DFT results

r2SCAN+rVV10 predicts that CaCuScTe<sub>3</sub> (space group No. 62) has a Cu–Te nearest-neighbor distance of 2.57 angstrom, a Sc–Te nearest-neighbor distance of 2.91 angstrom and a Ca–Te nearest-neighbor distance of 3.22 angstrom.